First-principles data

Compound  Space group  Theory  Result
BaGeTe2  C2/c  r2SCAN+rVV10  second-order elastic constant C44 2.7 GPa; second-order elastic constant C55 9.2 GPa; second-order elastic constant C66 25.5 GPa; second-order elastic constant C15 2.2 GPa; second-order elastic constant C25 -0.7 GPa; second-order elastic constant C35 4.6 GPa
tetragonal ZnF2(100)/monoclinic Te2O5(001) junction, lattice match 3  -  r2SCAN+rVV10  ideal work of separation 1.04 J/m2; minimum atom–atom distance between film and substrate 1.93 Å; interfacial dipole shift 0.438 eV
AlAs6BGaIn3  Cm  r2SCAN+D3(BJ)  mixing energy relative to GaAl4BAs6 and GaIn4BAs6 in the Cm structure -14.27 meV atom⁻¹
CNi3Sc  Pm-3m  DFT-r2SCAN  3d-projected local density of states at the Fermi level per eV per scandium atom 0.40; 3d-projected local density of states at the Fermi level per eV per nickel atom 0.66; 2p-projected local density of states at the Fermi level per eV per carbon atom 0.44